{"compound": "tetragonal SrCu4Sn2 (101) surface", "space_group": "No. 140", "system": "11.2 Å film", "method": "HSE", "electron work function [eV]": 3.87}
{"compound": "NiSi2", "space_group": "Fm-3m", "system": "(311) surface, 9.8 Å film", "method": "optPBE-vdW", "electron work function [eV]": 5.10, "experiment": "NiSi2 (Fm-3m): work function 5.03 eV"}
{"compound": "orthorhombic Sr8Cu3In4N5 (001) surface", "space_group": "No. 71", "system": "a half layer of Sr termination above In", "method": "r²SCAN", "electron work function [eV]": 2.36}
{"compound": "tetragonal NdCr4Al8 (101) surface", "space_group": "No. 139", "system": "NdCr2Al2 termination above Al", "method": "r²SCAN", "electron work function [eV]": 3.75}
{"compound": "Sc3Se2S2", "space_group": "C2/m", "system": "(100) surface, ending in half a plane of Sc over SeS", "method": "r²SCAN", "electron work function [eV]": 2.28}
{"compound": "tetragonal Ba3GaO5 (110) surface", "space_group": "No. 140", "system": "Ba termination above Ba2O2", "method": "r²SCAN", "electron work function [eV]": 1.95}
{"compound": "rhombohedral TiPt2Al4 (0001) surface", "space_group": "No. 166", "system": "13.8 Å film", "method": "HSE12s", "electron work function [eV]": 4.20}
{"compound": "monoclinic GaSn3Sb (201) surface", "space_group": "No. 12", "method": "r²SCAN+rVV10", "electron work function [eV]": 4.57}
{"compound": "tetragonal MoPd8 (100) surface", "space_group": "No. 139", "method": "r²SCAN", "electron work function [eV]": 4.81}
{"compound": "ScHf2Zr3N6", "space_group": "C2/m", "system": "(131) surface, ending in ScHf2Zr3N6 over ScHf2Zr3N6", "method": "r²SCAN", "electron work function [eV]": 2.04}
{"compound": "orthorhombic SrMgAu (010) surface", "space_group": "No. 62", "system": "8.9 Å film", "method": "BEEF-vdW", "electron work function [eV]": 3.21}
{"compound": "tetragonal ordered Hf0.8Zr0.2N (100) surface", "space_group": "No. 87", "method": "r²SCAN", "electron work function [eV]": 2.44}
{"compound": "orthorhombic La2Ni2In (041) surface", "space_group": "No. 55", "system": "no spin", "method": "r²SCAN", "electron work function [eV]": 2.98}
{"compound": "monoclinic Cu2CdIn2Se5 (100) surface", "space_group": "No. 8", "system": "InSe termination above CuSe", "method": "r²SCAN+rVV10", "electron work function [eV]": 4.30}
{"compound": "tetragonal Y2PtAl (110) surface", "space_group": "No. 123", "system": "10.0 Å film", "method": "HSE", "electron work function [eV]": 3.53}
{"compound": "rhombohedral Cs2Pd3 (0001) surface", "space_group": "No. 166", "method": "r²SCAN", "electron work function [eV]": 1.18}